Simulation summary

NaHf<sub>4</sub>TiCo<sub>5</sub>Sb<sub>4</sub>Te<sub>2</sub> in P3m1 by DFT-r2SCAN => total spin moment per formula unit 0.00 μB
BaRu2SnO6 in P4/mmm by r2SCAN+rVV10 (remark: another spin order may be lower) => net magnetic moment 4.30 μB/formula unit
Sr<sub>2</sub>Cd(PO<sub>4</sub>)<sub>2</sub> in R-3m by DFT-r2SCAN => magnetic moment 0.00 μB per formula unit
Zr<sub>3</sub>S<sub>4</sub> in Pm-3m by r2SCAN+rVV10 => magnetic moment 0.00 μB/formula unit
Mg<sub>5</sub>O<sub>3</sub> in P4/nmm by DFT-r2SCAN => magnetic moment 0.00 μB/formula unit
cubic europous fluoride by DFT-PBEsol => total magnetic moment per formula unit 7.00 μB
VPtS<sub>2</sub>Se<sub>2</sub> in P-3m1 by DFT (LDA) (remark: another spin order may be lower) => magnetic moment 1.25 μB per formula unit
ZrTe<sub>7</sub>Se<sub>8</sub>O<sub>32</sub> in P1 by r2SCANh => magnetic moment per formula unit 0.00 μB